At the PET-MAD-S 1.6 (machine-learned potential) level, face-centered cubic Hf shows a cell volume V (4 atoms) of 89.90 Å³ and a volume per atom of 22.48 Å³. According to GGA-PBE, Pd2FeCa2Sb4 (I4/mmm) has a volume of the unit cell (Z = 4) of 838.4 Å³. According to r²SCAN+rVV10, PbAl2MgO6 (P4/mmm) has a cell volume V of 100.8 Å³, a number of atoms in the cell of 10 and a volume per atom of 10.08 Å³. At the r²SCAN+rVV10 level, Cd2Si2SbAs3 (C2) shows a conventional cell volume of 402.1 Å³ and a number of formula units Z of 2. At the r²SCAN+U level, IrNi2CuO6 (R3) shows a unit cell volume (hexagonal axes) of 300.6 Å³ and a number of atoms in the cell of 30. According to r²SCAN, Tl3NbO4 (P-3) has a unit cell volume (16 atoms) of 392.5 Å³ and a volume per atom of 24.53 Å³. At the r²SCAN+U level, V2Zn2CuO8 (P-1) shows a unit cell volume of 158.0 Å³, a number of formula units Z of 1 and a volume per atom of 12.15 Å³. At the HSE06+D3 level, MgBrCl (P2/m) shows a unit-cell volume of 141.7 Å³, a number of atoms in the cell of 6 and a volume per atom of 23.61 Å³. At the r²SCAN+rVV10 level, SnBiCsS3 (P2_1/m) shows a unit cell volume (12 atoms) of 384.2 Å³. At the r²SCANh level, orthorhombic perovskite HfCaO3 shows a volume of the unit cell of 252.8 Å³, a number of atoms in the cell of 20 and a volume per atom of 12.64 Å³. According to PBE+U, Mn4InFeO7 (P63/mmc) has a cell volume V of 348.9 Å³ and a number of formula units Z of 2. According to PET-OMat-S (machine-learned potential), CoHfSi (F-43m) has a cell volume V of 193.3 Å³, a number of formula units Z of 4 and a volume per atom of 16.11 Å³. According to r²SCAN, NbAg3Te4 (P-43m) has a conventional cell volume of 265.5 Å³, a number of formula units Z of 1 and a volume per atom of 33.19 Å³. At the PBE+U level, Ni7Co2Gd3 (R-3m) shows a conventional cell volume (hexagonal axes) of 528.8 Å³, a number of formula units Z of 3 and a volume per atom of 14.69 Å³. At the r²SCAN level, Ga3Al2PAs4 (R3m) shows a unit cell volume (hexagonal axes) of 668.8 Å³ and a number of formula units Z of 3. At the GGA-PBEsol level, AgPt4CoRu2 (P4/mmm) shows a unit cell volume (Z = 1) of 114.2 Å³ and a volume per atom of 14.27 Å³. According to HSE, InZnAgSe3 (Cm) has a conventional cell volume (12 atoms) of 317.6 Å³. At the GGA-PBEsol level, Co3Mg2LiO8 (R3m) shows a conventional cell volume (hexagonal axes, 42 atoms) of 398.7 Å³. According to MACE-MPA-0 (machine-learned potential), MgLuPO (R-3m) has a unit cell volume (hexagonal axes, 24 atoms) of 403.6 Å³. According to r²SCAN, Al2CuCa (R-3m) has a conventional cell volume (hexagonal axes) of 664.9 Å³ and a number of atoms in the cell of 36. At the GGA-PBEsol level, Zn2SnTe3 (P-3m1) shows a unit-cell volume (Z = 1) of 150.2 Å³. According to SevenNet-l3i5 (machine-learned potential), Ti3Zr2N5 (C2/m) has a unit-cell volume (20 atoms) of 213.3 Å³. At the PET-OMat-S (machine-learned potential) level, Co5Mn (P4/mmm) shows a conventional cell volume of 64.99 Å³ and a number of atoms in the cell of 6. According to MACE-MPA-0 (machine-learned potential), SnCs2Cl3Br (I4mm) has a unit cell volume of 572.3 Å³ and a number of formula units Z of 2.